r²SCAN + SOC gives InHg2AgTe4 in I-42m, tetragonal (remark: The undoped crystal's own electrons and holes change the coefficient by 10 μV/K or more up to 10¹⁹ per cm³ at 300 K, up to 10¹⁹ at 600 K and up to 10²⁰ at 900 K, and the second set's often at heavier doping and lower temperature too. Those values, of which some even have their sign reversed, hang on the gap, and on giving electrons and holes the same relaxation time. r2SCAN usually makes a gap too narrow. HSE06 gives these bands a gap of 0.25 eV) a Seebeck coefficient S of the undoped material at 300 K of -72 μV/K, a Seebeck coefficient S of the undoped material at 600 K of -64 μV/K and a Seebeck coefficient S of the undoped material at 900 K of -58 μV/K.
r²SCAN+rVV10 predicts that Td-TaIrTe4 (001)/fcc Au (111) has a separation work of 0.827 J/m², a shortest film–substrate distance of 2.81 Å and a Φ(TaIrTe4) − Φ(Au) of -0.808 eV.
DFT-r2SCAN gives a (001) slab of TaTiTlO5 in Pnma, orthorhombic a surface ionisation energy of 6.00 eV.
DFT-r2SCAN gives GaNi5Se8 in F-43m, cubic a band center ε_4p − EF of occupied Se states of -3.68 eV.
HSE06 + SOC gives hole carriers in Pb2O2HI in C2/m, monoclinic a thermopower at 900 K for a doping level of 1e+18 cm⁻³ of 747 μV/K, a thermopower at 900 K for a doping level of 1e+19 cm⁻³ of 549 μV/K, a thermopower at 900 K for a doping level of 1e+20 cm⁻³ of 351 μV/K and a thermopower at 900 K for a doping level of 1e+21 cm⁻³ of 158 μV/K.
r²SCAN+rVV10 gives tetragonal Ba2SnO4 (001)/trigonal CaZn2As2 (0001) a separation work of 0.763 J/m², a shortest film–substrate distance of 1.87 Å and a dipole-induced potential shift at the interface of -2.50 eV.
r²SCAN+rVV10 predicts that bcc Li (110)/ε-Cu15Si4 (110) has a separation work of 2.19 J/m², a shortest film–substrate distance of 2.41 Å and a Φ(Li) − Φ(Cu15Si4) of -1.07 eV.
Boltzmann equation in r²SCAN, with Hf's mass set to 47.9 gives HfS2 in Pnma, orthorhombic (temperature: 300, mass of: Hf, mass: 47.9) an average lattice thermal conductivity at 300 K (BTE, r2SCAN) with the atomic mass of one element changed of 3.33 W m-1 K-1, a largest principal value of the r2SCAN BTE lattice thermal conductivity tensor at 300 K with the mass of one element artificially altered of 4.30 W m-1 K-1, a lattice thermal conductivity along the least conductive direction at 300 K (BTE, r2SCAN, one element's atomic mass modified) of 2.47 W m-1 K-1, a κL,max/κL,min at 300 K (r²SCAN, BTE, mass of one element modified) of 1.74, an orientationally averaged lattice thermal conductivity κl at 300 K with monoisotopic elements and mass substitution on one species (Peierls–Boltzmann equation, r2SCAN) of 3.34 W m-1 K-1 and an average phonon linewidth-to-frequency ratio at 300 K from the r2SCAN Boltzmann transport equation with the mass of one element modified of 2.80 %.